According to r2SCAN+rVV10, ScTeBr (space group Pmmn) has a layer electron affinity of 4.49 eV, a layer thickness between outermost nuclei of 5.83 Å, a layer strain when freed of 0.0 %, a layer spacing in the crystal of 7.92 Å and a shortest contact between layers of 3.99 Å. At the r2SCAN+rVV10 with HSE06 band edges level, a Te antisite on the Si site (Te_Si) in monoclinic Cu2SiTe3 (space group Cc, monoclinic) (remark: further charges may be stable) shows a zero phonon line (hole capture at charge -1) of 0.52 eV, a relaxation energy (hole capture at charge -1) of 0.12 eV, a mean phonon energy (hole capture at charge -1) of 9 meV, a lower bound on the Huang Rhys factor (hole capture at charge -1) of 13.1, a classical barrier to nonradiative capture (hole capture at charge -1) of 0.36 eV and an emission peak if radiative (hole capture at charge -1) of 0.41 eV. According to r2SCAN+U, cubic tungsten dioxide (space group Fm-3m, cubic) has a vibrational free energy (50 K) of 77 meV/atom, a vibrational free energy (100 K) of 76 meV/atom, a vibrational free energy (200 K) of 70 meV/atom, a vibrational free energy (298 K) of 57 meV/atom, a vibrational free energy (600 K) of -15 meV/atom and a vibrational free energy (1000 K) of -166 meV/atom. At the r2SCAN meta-GGA level, Sc3Pd5 (space group Cmmm) shows a states at the Fermi level per eV per atom of its element (Sc 3d) of 0.63 and a states at the Fermi level per eV per atom of its element (Pd 4d) of 0.17. At the r2SCAN+U shifted to the HSE06 gap level, monoclinic Rb2U3NbO12 (space group C2/m, monoclinic) shows an onset of direct absorption at 1 per μm of 2.86 eV, a calculated onset above band gap of 0.03 eV, an onset of direct absorption at 10 per μm of 4.38 eV, a direct absorption at 589 nm of 0.00 per μm and an efficiency of an ideal solar cell 0.5 μm thick by direct absorption of 1.3 %. At the r2SCAN meta-GGA level, orthorhombic sodium zinc orthosilicate (space group Pna2_1, orthorhombic) shows an electron Frohlich coupling of 2.77, an electron polaron binding of 148 meV, an electron polaron mass of 0.77 m_e and a mean longitudinal polar phonon of 51 meV. At the WC level, hexagonal ScTiRh (space group P-62m, hexagonal) shows a density of states within about 0.2 eV of the Fermi level of 1.238 states/eV per atom. At the r2SCAN+rVV10 level, triclinic Yb(H2SO4)2(HSO4)2 (space group P-1, triclinic) shows a bulk modulus of 19 GPa. At the r2SCAN+rVV10 with HSE06 band edges level, the Te self-interstitial (Te_i) in defect chalcopyrite CdAl2Te4 (growth conditions giving the lowest defect formation energy) (remark: further charges may be stable) shows a formation energy with Fermi level at valence band top (charge -2) of 6.44 eV. According to r2SCAN meta-GGA, tetragonal Mo2CrB2 (space group P4/mbm, tetragonal) has a mean Bader basin volume (Mo) of 12.7 Å³, a mean Bader basin volume (Cr) of 9.8 Å³ and a mean Bader basin volume (B) of 8.8 Å³. According to HSE06+SOC, conduction electrons in monoclinic Ag4CdSi2S7 (space group Cc, monoclinic) has a highest power factor over relaxation time (300 K) of 2.0 ×10¹⁰ W/(m K² s), a highest power factor over relaxation time (600 K) of 5.5 ×10¹⁰ W/(m K² s) and a highest power factor over relaxation time (900 K) of 9.5 ×10¹⁰ W/(m K² s). According to r2SCAN+U, orthorhombic LaMn2O5 (space group Pbam, orthorhombic) has a hole mass (along c) of 5.7 m_e and a hole mass (along a) of 6.0 m_e. At the r2SCAN+rVV10 level, monoclinic Rb2AgHCl6 (space group P2_1/c, monoclinic) shows a field gradient Vzz (Rb) of 2.54 ×10²¹ V/m², a field gradient's asymmetry (Rb) of 0.46, a quadrupole coupling size (Rb) of 8.19 MHz, a highest NQR line (Rb) of 4.24 MHz, a field gradient Vzz (Ag) of -3.59 ×10²¹ V/m² and a field gradient's asymmetry (Ag) of 0.37. According to r2SCAN meta-GGA, orthorhombic Ba4InIrO8 (space group Cmmm, orthorhombic) has a highest phonon frequency of 715 cm-1, a mean phonon frequency of 258 cm-1, a Debye temperature of the mean phonon frequency of 494 K, a widest phonon gap of 42 cm-1, a zero point energy of 47.9 meV/atom and an isochoric specific heat at 298 K of 0.303 J/(g K). At the r2SCAN with HSE06 band edges level, N on O's site in Zn2Ti3O8 (space group P4332) (site 8c at 0.39 0.39 0.39) (remark: further charges may be stable) shows an emission width at 300 K (electron capture at charge 0) of 0.69 eV. At the r2SCAN meta-GGA level, RaMnS3 (space group P63/mmc) shows an energy above hull of 0.0 meV/atom, a cohesive energy of 4.17 eV/atom, a density of 5.38 g/cm³ and a formation energy with spin-orbit coupling of -1.459 eV/atom. At the r2SCAN meta-GGA level, orthorhombic RhPdZn6 (space group Fmmm, orthorhombic) shows a resistivity times mean free path along worst axis of 13.1 ×10⁻¹⁶ Ω m². At the r2SCAN meta-GGA level, tetragonal RhPtAg (space group P4/nmm, tetragonal) shows a states at Fermi level with spin-orbit coupling of 0.78 per eV per atom. At the r2SCAN meta-GGA level, V2CoIrGe2 (space group Pm) shows an energy above hull of 26 meV/atom, a cohesive energy of 5.27 eV/atom, a density of 9.21 g/cm³ and a formation energy with spin-orbit coupling of -0.440 eV/atom. According to r2SCAN meta-GGA, monoclinic lutetium molybdate (space group C2/c, monoclinic) has a mean on site force constant (Lu) of 193 N/m, a mean on site force constant (Mo) of 852 N/m and a mean on site force constant (O) of 257 N/m. According to r2SCAN meta-GGA, orthorhombic AuScSnS3 (space group Cmcm, orthorhombic) (temp. 300 K) has a lattice thermal conductivity of 1.5 W/(m K), an isotopically pure lattice thermal conductivity of 1.5 W/(m K), a lattice thermal conductivity in 100 nm grains of 1.2 W/(m K), a lattice thermal diffusivity of 0.88 mm²/s, an isochoric heat capacity of 1.71 MJ/(m³ K) and a heat capacity weighted anharmonic linewidth percent of frequency of 6.2. According to r2SCAN meta-GGA, orthorhombic AgCdVO4 (space group Pnma, orthorhombic) has an electrons per atom (filled shells, O 2p) of 5.0 and a band centre from the valence band top (filled shells, O 2p) of -3.05 eV. According to r2SCAN meta-GGA, Dy3GaS6 (space group Cmc21) has a formation energy of -2.02 eV/atom. At the r2SCAN meta-GGA level, rhombohedral cadmium cyanamide (space group R-3m, rhombohedral) (+0.5% (0001) biaxial strain) shows a lowest optical phonon at the zone centre (negative if imaginary) of 191.7 cm⁻¹, a mean electronic relative permittivity of 4.136, a long-wavelength refractive index (mean over directions) of 2.034 and a birefringence (extraordinary less ordinary index) of 0.644.